orthorhombic Ba$_{3}$IrC in Pmmm by r²SCAN+rVV10 -> calculated density 5.34 g/cm3, cohesive energy E$_{c}$ 4.54 eV per atom, DOS(E$_{F}$) 0.60 per eV per atom